First-principles data

crystal & symmetry & method & E$_{form}$ [eV per atom] \\
\hline
Li$_2$HgSiTe$_4$ & I$\bar{4}$2m & r²SCAN+rVV10 & -0.5 \\
CaYAgAu & F$\bar{4}$3m & DFT (r2SCAN) & -0.6 \\
MgZnO$_2$ & P3m1 & SevenNet-0 (machine-learned potential) & -2.1 \\
PdGe64 & R-3m & DFT (r2SCAN) & 0.0 \\
C$_8$H$_6$F$_3$NO & P$\bar{1}$ & r²SCAN+rVV10 & -0.5 \\
AgPtSe$_2$ & P$\bar{3}$ & r²SCAN+rVV10 & -0.3 \\
SrCaS$_2$ & R$\bar{3}$m & SCAN+rVV10 & -2.5 \\
Ca$_2$PtGe$_3$ & Cm & DFT (r2SCAN) & -0.7 \\